Computed values

With r2SCAN, we obtain for the MnP-type RuP(101) surface (outermost layer P, subsurface P and Ru) a workfunction of 5.2 eV.
Calculations on the (011) surface of Sc3CS2 (space group Immm) (ending in S over Sc) with r2SCAN yield a workfunction of 5.0 eV.
With BEEF-vdW, we obtain for a thin (100)-oriented layer of Zn6Ir3Mg2 (about 9 Å thick (on the ordered crystal's own axes)) a workfunction of 4.2 eV.
With r2SCAN, we obtain for the (100) surface of TbAgAs2 (space group Pnma) (ending in 2 As over Tb) a workfunction of 5.5 eV.
Calculations on the (001) surface of SrGaTeO5 (space group C2/c) (ending in O over Te) with r2SCAN yield a workfunction of 3.9 eV.
With r2SCAN, we obtain for the B19 AuTi(100) surface (outermost layer AuTi, subsurface AuTi) a workfunction of 4.4 eV.
With r2SCAN, we obtain for the (011) surface of Zr3GaN (space group Cmcm) a workfunction of 3.6 eV.
Calculations on the (110) surface of half-Heusler MgCuSb (space group F-43m) with PBEsol yield a workfunction of 4.0 eV.
Calculations on the Cu7Ag2(11-20) surface (space group P-31m, No. 162) (4.6 Å film) with HSE06 (remark: doubtful) yield a workfunction of 4.3 eV.
With r2SCAN, we obtain for the ordered CoGa0.5Al0.5(111) surface (space group Fm-3m, No. 225) (outermost layer a half-occupied layer of Co, subsurface Al) a workfunction of 4.5 eV.
Calculations on the InCu2SeS2(001) surface (space group Cc, No. 9) (outermost layer 2 S, subsurface Se) with r2SCAN yield a workfunction of 6.2 eV.
With r2SCAN, we obtain for the IrLa3Ge2(101) surface (space group Pnma, No. 62) a workfunction of 2.5 eV.
With HSE06, we obtain for the CuAg9(110) surface (space group Pmmm, No. 47) (9.3 Å film) a workfunction of 4.3 eV.
With r2SCAN, we obtain for the Ir3La2Sb4(101) surface (space group Pnma, No. 62) (outermost layer La, subsurface La and Sb) a workfunction of 2.7 eV.
Calculations on the β-Pd3Mg(110) surface (space group Pm-3m, No. 221) with r2SCAN yield a workfunction of 4.5 eV.
Calculations on the ThYSi2(112) surface (space group Cmcm, No. 63) with r2SCAN yield a workfunction of 3.3 eV.
With r2SCAN, we obtain for the WTa2C3(001) surface (space group I4/mmm, No. 139) (6.6 Å film) a workfunction of 3.6 eV.
Calculations on the RhFeBaAs2(100) surface (space group I-4m2, No. 119) (6.0 Å film) with r2SCAN yield a workfunction of 3.4 eV.
With r2SCAN, we obtain for the TiHf5N6(131) surface (space group C2/m, No. 12) (outermost layer TiHf5N6, subsurface TiHf5N6) a workfunction of 2.2 eV.
Calculations on the InZnTi2(111) surface (space group P4/mmm, No. 123) with PBEsol yield a workfunction of 4.4 eV.
With LDA, we obtain for the (11-20) surface of Ti2NbAl3 (space group P-3m1) (9.0 Å film) a workfunction of 4.6 eV.
With r2SCAN, we obtain for the Mn5B6(101) surface (space group Cmmm, No. 65) a workfunction of 4.8 eV.
Calculations on the W7Ti(001) surface (space group P4/mmm, No. 123) (outermost layer 2 W, subsurface 2 W and 2 W) with r2SCAN yield a workfunction of 4.1 eV.
Calculations on the Zr4YO9(001) surface (space group P1, No. 1) (outermost layer YO, subsurface O, Zr and 2 O) with r2SCAN yield a workfunction of 3.1 eV.
Calculations on the PtMo4Ta5(110) surface (space group P4/mmm, No. 123) (9.1 Å film) with vdW-DF3-opt2 yield a workfunction of 4.8 eV.
Calculations on the RhCo3Zr4(100) surface (space group Pm, No. 6) (outermost layer Zr, subsurface Rh) with r2SCAN yield a workfunction of 3.9 eV.
Calculations on the Nb3MnS6(10-10) surface (space group P6_322, No. 182) (outermost layer Nb2S4, subsurface MnNb2S4) with r2SCAN yield a workfunction of 4.5 eV.
Calculations on the ordered Ta0.2Nb0.8Mo(001) surface (space group P4/mmm, No. 123) (outermost layer a half-occupied layer of Nb, subsurface Mo, Nb, Mo, Nb, Mo and Nb) with r2SCAN yield a workfunction of 3.5 eV.
With PBEsol, we obtain for the As(Te) defect (site 2 of 3) in a sheet of ordered MoS0.5Te1.5 (1 in 18) (remark: doubtful) a workfunction of 5.1 eV.
Calculations on the Sn3La5C(11-20) surface (space group P6_3/mcm, No. 193) with r2SCAN yield a workfunction of 3.8 eV.
Calculations on the Fe6W6C(100) surface (space group Fd-3m, No. 227) (outermost layer a half-occupied layer of Fe, subsurface 2 Fe and W) with r2SCAN yield a workfunction of 4.2 eV.
With HSE06, we obtain for the (100) surface of Y5PtS4 (space group I4/mmm) (5.9 Å film) a workfunction of 2.8 eV.